{"compound": "Y2Au6In", "space_group": "P-3m1, No. 164", "method": "r²SCAN", "formation enthalpy [eV atom⁻¹]": -0.63}